First-principles data

* Ca2PoI2 (P-3m1): r²SCAN shifted to the HSE06 gap + SOC refractive index at long wavelengths 2.20, electronic permittivity 4.84, refractive index at 589 nm 2.35, birefringence at long wavelengths 0.043, birefringence at 589 nm 0.080, onset of direct absorption at 1 per μm 3.14 eV